According to DFT-r2SCAN, Pd4Ag3 [I4/mmm] has a 4d orbital population per Pd atom (occupied states) of 9.4, a centre of gravity of the occupied Pd 4d states with respect to the Fermi energy of -2.15 eV, a 4d orbital population per Ag atom (occupied states) of 9.9 and a centre of gravity of the occupied Ag 4d states with respect to the Fermi energy of -4.39 eV.